Simulation summary

C14H10BrNO2 in P-1 by r²SCAN+rVV10 => VB1–VB2 splitting 0.03 eV
Mn2ZnN in No. 160 by DFT-r2SCAN => worst-axis ρ0λ 47.4 ×10⁻¹⁶ Ω m²
Sr2Ca6IrAu in No. 225 by DFT-r2SCAN => mean Sr Bader volume 41.6 Å³, mean Ca Bader volume 23.9 Å³, mean Ir Bader volume 83.1 Å³, mean Au Bader volume 71.5 Å³
SrSn2Se3 in No. 26, tin-119 Mössbauer spectra by r²SCAN+rVV10 => mean isomer shift δ with respect to CaSnO3 or SnO2 3.48 mm/s